{"compound": "MgFe2O4 (magnesium ferrite)", "space_group": "Cmcm", "method": "r2SCAN+U", "unit cell volume [Å³]": 273.3, "number of formula units Z": 4}
{"compound": "Mg2Sc2RhAg3", "space_group": "I4/mmm", "method": "r2SCAN+rVV10", "volume of the unit cell [Å³]": 571.1, "number of atoms in the cell": 32, "volume per atom [Å³]": 17.85}
{"compound": "Ru5Pt4", "space_group": "I4/mmm", "method": "r2SCAN+SOC", "unit-cell volume [Å³]": 256.5, "number of atoms in the cell": 18, "volume per atom [Å³]": 14.25}
{"compound": "AlB2-type niobium diboride", "method": "DFT (PBEsol)", "cell volume V [Å³]": 27.29, "number of atoms in the cell": 3}
{"compound": "Hf3MoCo2Ge3", "space_group": "Amm2", "method": "HSE12s+SOC", "unit-cell volume [Å³]": 291.0, "number of atoms in the cell": 18}
{"compound": "ThAgAsO", "space_group": "Cmme", "method": "r2SCAN meta-GGA", "cell volume V [Å³]": 311.5, "number of atoms in the cell": 16, "volume per atom [Å³]": 19.47}
{"compound": "Zn6SeTe5", "space_group": "P3m1", "method": "Stillinger-Weber (force field)", "volume of the unit cell [Å³]": 328.6, "number of atoms in the cell": 12}
{"compound": "Tm2CuB4O10", "space_group": "P21/c", "method": "r2SCAN meta-GGA", "unit cell volume (Z = 2) [Å³]": 300.2}